{"formula": "KC₄N₃ (potassium tricyanomethanide)", "sg": "P6̄m2", "xc": "r2SCAN", "density ρ [g/cm3]": 2.23, "E_hull (compound itself excluded from the hull) [meV atom⁻¹]": 221, "E_coh per atom [eV atom⁻¹]": 5.68}
{"formula": "Co2O(PO4)", "sg": "C2/c", "xc": "r2SCAN+rVV10", "density ρ [g/cm3]": 4.48, "E_hull (compound itself excluded from the hull) [meV atom⁻¹]": 13, "E_coh per atom [eV atom⁻¹]": 5.28}
{"formula": "RbAgSe", "sg": "P4/nmm", "xc": "r2SCAN+rVV10", "density ρ [g/cm3]": 5.49, "E_hull (compound itself excluded from the hull) [meV atom⁻¹]": 24, "E_coh per atom [eV atom⁻¹]": 3.01}
{"formula": "LiGdSiS₄", "sg": "I4̄", "xc": "r2SCAN", "density ρ [g/cm3]": 3.68, "E_coh per atom [eV atom⁻¹]": 4.64}
{"formula": "Li₂CuF₄", "sg": "Cmce", "xc": "r2SCAN", "density ρ [g/cm3]": 3.41, "E_hull (compound itself excluded from the hull) [meV atom⁻¹]": 42, "E_coh per atom [eV atom⁻¹]": 4.06}
{"formula": "TaCrP", "sg": "P6̄2m", "xc": "r2SCAN", "density ρ [g/cm3]": 10.91, "E_hull (compound itself excluded from the hull) [meV atom⁻¹]": 28, "E_coh per atom [eV atom⁻¹]": 5.61, "electronic DOS g(EF) [per eV per atom]": 0.48}
{"formula": "GeCl₂F₂", "sg": "P4̄3m", "xc": "r2SCAN+D4", "density ρ [g/cm3]": 2.28, "E_hull (compound itself excluded from the hull) [meV atom⁻¹]": 47}
{"formula": "BaCN2", "sg": "R-3m", "xc": "PBE", "density ρ [g/cm3]": 3.55, "E_coh per atom [eV atom⁻¹]": 5.88, "experiment": "BaCN2 (orthorhombic, Pn21a or Pnma): density 3.11 g/cm³ (single crystal, X-ray density, X-ray diffraction)"}